Simulation summary

Q: What does r2SCAN give for orthorhombic LuMn5Al7 (Imm2)?
A: The magnetic moment is 0.00 μB per atom.

Task: estimate the r2SCAN result for orthorhombic Sc3Co (Pnma).
Answer: magnetic moment 0.00 μB per atom